PBE+U predicts that Sr2MnP2O9 (space group No. 11) (remark: another spin order may be lower) has a magnetic moment per formula unit of 3.00 μB.

r2SCAN+rVV10 predicts that Ti2CuIn intermetallic (space group No. 123) has a net magnetic moment of 0.00 μB/formula unit.

r2SCAN predicts that zirconium molybdenum boride (Zr2MoB6) (space group No. 191) has a net moment of 0.61 μB/formula unit.

vdW-DF-cx gives Ti8Co5Ir3 intermetallic (space group No. 139) (remark: another spin order may be lower) a net magnetic moment of 6.67 μB/formula unit.

r2SCAN predicts that Cu2BeSiS4 (space group No. 111) has a net magnetic moment of 0.00 μB/formula unit.

PBEsol gives ScZr2Ga2 intermetallic (space group No. 127) a magnetic moment of 0.00 μB/formula unit.

r2SCAN gives KLaPd2 intermetallic (space group No. 59) a total magnetic moment per formula unit of 0.00 μ_B.

r2SCAN gives potassium iron oxide (KFe4O8) (space group No. 87) a total magnetic moment of 1.22 μB per formula unit.

r2SCANh predicts that La7InAl7AsO24 (space group No. 1) has a net moment per formula unit of 0.00 μB.

r2SCAN predicts that cesium cyanide (CsCN) (space group No. 59) has a total magnetic moment per formula unit of 0.00 μ_B.

PBEsol predicts that TaVIr2O8 (space group Immm) (remark: another spin order may be lower) has a magnetic moment of 0.88 μB/formula unit.

r2SCAN predicts that praseodymium mercury telluride (PrHg3Te) (space group No. 63) (remark: 4f moments left out) has a magnetic moment of 0.00 μB/formula unit.